- GeVO₃ (R-3), temperature: 300: Boltzmann equation in r²SCAN+U mean width of the phonons, as a share of their frequency, at 300 K by the Boltzmann equation in r2SCAN+U 1.06 %, share of the lattice thermal conductivity that is tunnelling between modes at 300 K by the Boltzmann equation in r2SCAN+U 1.25 %
- YMnFeGe₂ (I-4m2): r²SCAN lattice constant a 3.974 Å, lattice constant c 10.95 Å, density 6.627 g/cm³, mean distance to the nearest neighbour 2.601 Å, mean distance from Fe to its 4 nearest neighbours 2.483 Å
- Fe₂AgGa₃ (P4/mmm): MACE-MPA-0 (machine-learned potential) (remark: doubtful: it relaxed to a cell whose proportions differ from the given one's by over 8%) formation energy -0.02 eV per atom
- Cs₂TiS₃ (Cmcm): r²SCAN+rVV10 shear modulus 14 GPa, Young's modulus 36 GPa
- Sr₂PtRuO₆ (C2/m): r²SCAN field gradient Vzz (Sr) -6.24 ×10²¹ V/m², field gradient's asymmetry (Sr) 0.51, quadrupole coupling size (Sr) 46.0 MHz, highest NQR line (Sr) 7.50 MHz, field gradient Vzz (Ru) -15.6 ×10²¹ V/m², field gradient's asymmetry (Ru) 0.14
- Ir₃TiAl₄ (P2/m): LDA (VWN) density of states within about 0.2 eV of the Fermi level 0.455 states/eV per atom
- paraelectric SbSI (Pnma), p-type conduction: r²SCAN + SOC Seebeck coefficient at 900 K (doping 1e+18 per cm³) 775 μV/K, Seebeck coefficient at 900 K (doping 1e+19 per cm³) 577 μV/K, Seebeck coefficient at 900 K (doping 1e+20 per cm³) 380 μV/K, Seebeck coefficient at 900 K (doping 1e+21 per cm³) 190 μV/K
- BaW₂O₆ (Cmcm): HSE density 7.95 g/cm³, energy above competing phases 80 meV/atom